r2SCAN+rVV10 with HSE06 band edges predicts that a Bi self-interstitial in BiInS3 (No. 11) (at the allowed chemical potentials that minimize its formation energy) (remark: further charges may be stable) has a formation energy with Fermi level in mid gap of -0.01 eV.
r2SCAN with HSE06 band edges predicts that Mg on Lu's site in Lu2Sn2O7 (Fd-3m) (in the growth that favours it most) has a formation energy with Fermi level in mid gap of 0.99 eV.
r2SCAN with HSE06 band edges gives a F vacancy in Pr5Si2O8(SeO3)3F (No. 2) (at the allowed chemical potentials that minimize its formation energy) (remark: further charges may be stable) a formation energy with Fermi level in mid gap of 0.80 eV.
r2SCAN with HSE06 band edges predicts that substitutional La on the Sr site in Ba5SrO6 (No. 12) (at the allowed chemical potentials that minimize its formation energy) (remark: Its formation energy is below zero at every Fermi level, so either the crystal takes up this defect in bulk, or a competing phase that would limit it isn't listed) has a formation energy with Fermi level in mid gap of -1.87 eV.
r2SCAN+rVV10 with HSE06 band edges predicts that Tb on Ag's site in AgCuZnSnTe4 (I-4) (in the growth that favours it most) (remark: further charges may be stable) has a formation energy with Fermi level in mid gap of 2.60 eV.
r2SCAN with HSE06 band edges predicts that substitutional Ni on the Sc site in BiSc(BO3)2 (No. 148) (at the allowed chemical potentials that minimize its formation energy) has a formation energy with Fermi level in mid gap of -0.30 eV.
r2SCAN with HSE06 band edges gives a Ba vacancy in BaSbO2Cl (No. 63) (at the allowed chemical potentials that minimize its formation energy) (remark: further charges may be stable) a formation energy with Fermi level in mid gap of 0.85 eV.
r2SCAN with HSE06 band edges gives a Cu-on-Sr antisite in SrCu2O2 (No. 141) (at the allowed chemical potentials that minimize its formation energy) a formation energy with Fermi level in mid gap of 0.41 eV.
r2SCAN with HSE06 band edges gives an In-on-Hg antisite in CuHg2InS4 (No. 31) (at the allowed chemical potentials that minimize its formation energy) a formation energy with Fermi level in mid gap of -0.24 eV.
r2SCAN with HSE06 band edges predicts that a Lu vacancy in LuYO2(O2) (No. 8) (Δμ from equilibrium with the host's decomposition products) (remark: further charges may be stable) has a formation energy with Fermi level in mid gap of 0.23 eV.
r2SCAN with HSE06 band edges predicts that substitutional C on the N site in YSi3N5 (No. 19) (4a site at x = 0.23, y = 0.15, z = 0.98, growth conditions giving the lowest defect formation energy) has a formation energy with Fermi level in mid gap of 1.59 eV.
r2SCAN with HSE06 band edges predicts that substitutional Sn on the In site in Cu2ScInO4 (No. 164) (at the allowed chemical potentials that minimize its formation energy) (remark: further charges may be stable) has a formation energy with Fermi level in mid gap of 0.57 eV.
r2SCAN with HSE06 band edges gives a Te vacancy in Nb3Sb2Te5 (No. 217) (8c site at fractional coordinates (0.34, 0.34, 0.34), growth optimized for forming this defect) a formation energy with Fermi level in mid gap of 2.42 eV.
r2SCAN+rVV10 with HSE06 band edges gives interstitial H in Sr2ZnP2 (No. 72) (at the allowed chemical potentials that minimize its formation energy) a formation energy with Fermi level in mid gap of 1.15 eV.
r2SCAN with HSE06 band edges gives a Cu vacancy in Cu2HfSe3 (No. 12) (4i site, fractional coordinates 0.29, 0, 0.56, growth regime where this defect forms most readily) a formation energy with Fermi level in mid gap of -0.01 eV.
r2SCAN+rVV10 with HSE06 band edges predicts that substitutional Br on the S site in CsCuS4 (No. 19) (4a site at x = 0.18, y = 0.9, z = 0.1, growth conditions giving the lowest defect formation energy) has a formation energy with Fermi level in mid gap of 1.14 eV.